DFT results

* Al3Ni3Zr2Hf in Amm2, #38: DFT (r2SCAN) elastic constant C44 85.5 GPa, elastic constant C55 107 GPa, elastic constant C66 112 GPa
* Al10PdLa2 in I4/mmm, #139: DFT (r2SCAN) average volume per atom 20.2 Å³ per atom
* Mo2CrS4 in C2/c, #15: DFT (r2SCAN) ratio of bulk to shear moduli (K/G) 1.65, longitudinal wave velocity 5.68 km/s, shear wave velocity 3.29 km/s, v_m 3.65 km/s, Debye temperature (Θ_D) 426 K, minimum lattice thermal conductivity 1.0 W/(m·K)
* Al5Cu6Ta in Cmmm, #65: DFT (LDA) density of electronic states g(E) within roughly 0.4 eV on either side of the Fermi level 0.395 states/eV per atom
* ThMo6Se8 in R-3, neutral Se vacancy: DFT (r2SCAN) vacancy-induced Δμ_tot 0.00 Bohr magnetons
* Pd3SrSe4 in Pm-3n, #223: DFT (r2SCAN) E_form -0.82 eV atom⁻¹
* NiC2N2H4S4 in P21/c, #14: r2SCAN+rVV10 E_above_hull 132 meV/atom, atomisation energy per atom 4.12 eV atom⁻¹, crystallographic density D_x 2.20 g/cm³
* CrLiKO4 in Pna21, #33: DFT (r2SCAN) elastic constant C11 51.2 GPa, elastic constant C12 21.9 GPa, elastic constant C13 20.7 GPa, elastic constant C22 47.6 GPa, elastic constant C23 19.9 GPa, elastic constant C33 53.6 GPa
* CsFeF4 in Pbcm, Ba substituting for Cs, 1 in 4: PBEsol+U (remark: not the ground state) net spin magnetization integrated over the cell 19 Bohr magnetons, maximum spin magnetic moment on a single atom 4.449 Bohr magnetons
* YErSm2P4 in P2/m, #10, neutral yttrium vacancy, Y-rich limit: DFT (r2SCAN) formation energy E_f 7.69 eV
* rhombohedral RbLaS2(10-14)/cubic InP(110) interface: r2SCAN+rVV10 with HSE06 band edges valence-band offset (RbLaS2 minus InP) -1.14 eV, conduction-band offset (RbLaS2 minus InP) 0.90 eV
* RbGaBP2O8(OH) in P21/c: DFT (r2SCAN) electron effective mass at 3° from the normal to the ab plane 0.49 m₀, effective mass m_n* for electrons 3° away from the a axis 0.53 m₀, m_e* along b 0.59 m₀
* Nb2Ta2HfC5 in C2/m, #12, neutral carbon self-interstitial, relative to the pure elements, supercell of 30 atoms: DFT (r2SCAN) formation energy E_f 5.04 eV
* P-6m2 WN(10-10) on P42/ncm AuI(001): r2SCAN+rVV10 shortest film–substrate distance 3.32 Å, interface dipole (ID) 0.104 eV
* Cu4YP2 in R-3m, #166: DFT (r2SCAN) shear modulus μ 46 GPa, Young's modulus E 123 GPa
* cubic dizirconium carbide, (100) facet, Zr2C-terminated, with Zr2C beneath: DFT (r2SCAN) specific surface energy 1.84 J/m²
* a-Sb0.22Te0.65Se0.13: r2SCAN with HSE06's shift (remark: a learned potential made the glass) real part of the refractive index at 1550 nm 4.769
* TaRh2Ir in P4/mmm: DFT (r2SCAN) per-atom electron population of the occupied Ta(5d) states 3.8, DOS-weighted average of E − E_F over occupied Ta 5d states -3.54 eV, per-atom electron population of the occupied Rh(4d) states 8.2, DOS-weighted average of E − E_F over occupied Rh 4d states -3.19 eV, per-atom electron population of the occupied Ir(5d) states 7.9, DOS-weighted average of E − E_F over occupied Ir 5d states -3.41 eV
* Ba4MnSb4 in P42/nmc: r2SCAN+rVV10 net magnetic moment μ 0.34 μB/atom
* Sn4PbGeSi2 in Cm, -1.5% biaxial strain in the (001) plane: DFT-PBEsol average volume per atom 29.1 Å³ per atom
* Sn3Bi2Te2S4 in R-3m, #166, holes in the valence band: HSE06 + SOC thermopower at 600 K for a doping level of 1e+18 cm⁻³ 33 μV K⁻¹, thermopower at 600 K for a doping level of 1e+19 cm⁻³ 189 μV K⁻¹, thermopower at 600 K for a doping level of 1e+20 cm⁻³ 209 μV K⁻¹, thermopower at 600 K for a doping level of 1e+21 cm⁻³ 52 μV K⁻¹
* Al2AuMg6 in P-62m, #189: DFT (r2SCAN) K_0 55 GPa
* PuCeH4 in P4/mmm, #123: DFT (r2SCAN) ρλ figure of merit along the worst transport axis 169 ×10⁻¹⁶ Ω m²
* K3Sc3SnSe8 in R-3m: r2SCAN+rVV10 average volume per atom 27.3 Å³ per atom
* magnesium scandium sulfide in Fd-3m, #227, scandium self-interstitial, under the most favorable growth conditions for the defect: r2SCAN with HSE06 band edges (remark: further charges may be stable) formation energy E_f of the defect with charge +3 for a Fermi level at the top of the valence band -4.21 eV, formation energy E_f of the defect with charge +2 for a Fermi level at the top of the valence band -2.46 eV, formation energy E_f of the defect with charge +1 for a Fermi level at the top of the valence band -0.28 eV, formation energy E_f of the defect with charge 0 for a Fermi level at the top of the valence band 2.13 eV, formation energy E_f of the defect with charge -1 for a Fermi level at the top of the valence band 4.98 eV
* Al3Co in Pnma, #62: DFT (r2SCAN) K_0 128 GPa
* RuScYO6 in P-31c, #163: DFT (r2SCAN) shear modulus μ 66.5 GPa, Young's modulus E 174 GPa, Poisson's ratio 0.31, crystallographic density D_x 4.85 g/cm³, bulk modulus (K) 146 GPa, Ranganathan–Ostoja-Starzewski anisotropy index 0.60
* RuCuF6 in P-1, #2, calculated at 300 K: DFT (r2SCAN) κ_L along a in a single 100 nm grain 4.7 W/(m·K), lattice contribution to the thermal conductivity along b within one grain of size 100 nm 3.5 W/(m·K), κ_L along c in a single 100 nm grain 6.4 W/(m·K)
* Au3MgSr2Ge4 in P-4m2, #115: DFT (r2SCAN) ρλ figure of merit along the worst transport axis 40.1 ×10⁻¹⁶ Ω m²
* Al4InCu3La2 in P-4m2, #115: DFT (r2SCAN) ⟨ε_2^inter⟩ (800–2500 nm) 27
* ordered Sn0.5Ge0.5 in Amm2, #38: PET-OMAD-S (machine-learned potential) average volume per atom 22.7 Å³ per atom
* Al4GaV4 in I4/mmm, #139: DFT (r2SCAN) shortest V–Al bond length 2.67 Å, shortest Ga–Al bond length 2.73 Å